{"compound": "AlSb", "space_group": "P4_2/mnm", "method": "HSE06 with spin-orbit coupling", "minimum direct gap minus fundamental gap from HSE06 with spin-orbit coupling [eV]": 0.17, "E_g(HSE06) − E_g(HSE06+SOC) [eV]": 0.22}